Computed values

With r2SCAN+rVV10, we obtain for Ag(NH3)CN in Pbcm, No. 57 a field gradient Vzz (Ag) of -28.8 ×10²¹ V/m², a field gradient's asymmetry (Ag) of 0.08, a field gradient Vzz (C) of -5.83 ×10²¹ V/m² and a field gradient's asymmetry (C) of 0.03.